Simulation summary

Q: What does r2SCAN give for monoclinic Ca2ZnO2I2 (No. 12)?
A: The mean bond length between the Zn site and its 2 nearest neighbours is 1.834 Å.